Simulation summary

Task: estimate the r2SCAN+rVV10 result for LiMnAsO (Pmma).
Answer: net magnetic moment 0.00 μB per formula unit